Calculated properties

Calculations on SnSi$_{3}$ (space group R3m) ((0001) in-plane biaxial strain of +1.6%) with PBEsol on HSE06 bands + spin-orbit coupling (remark: doubtful: the k-mesh, or the interpolation on it, may be too coarse) yield a μ$_{p}$ at 300 K (isotropic average) of 2234 cm2/V·s, a mean mobility of holes parallel to the strained plane at 300 K of 3002 cm2/V·s and a mobility of holes along the normal to the strained plane at T = 300 K of 697.3 cm2/V·s.